Computed values

ZnNH3I (C2/m, No. 12)
functional: the Wannier-Mott model (on r2SCAN's masses and permittivity)
binding energy of the exciton by the Wannier-Mott model: 0.263 eV
radius of the exciton by the Wannier-Mott model: 7.7 Å

NH4Br phase IV
functional: the Wannier-Mott model (on r2SCAN's masses and permittivity)
binding energy of the exciton by the Wannier-Mott model: 0.381 eV
radius of the exciton by the Wannier-Mott model: 6.3 Å

Cd2OF2 (Cc, No. 9)
functional: the Wannier-Mott model (on r2SCAN's masses and permittivity)
binding energy of the exciton by the Wannier-Mott model: 0.318 eV
radius of the exciton by the Wannier-Mott model: 6.7 Å

MoAsTe (P63/mmc, No. 194)
functional: the Wannier-Mott model (on r2SCAN's masses and permittivity)
binding energy of the exciton by the Wannier-Mott model: 0.018 eV
radius of the exciton by the Wannier-Mott model: 22.7 Å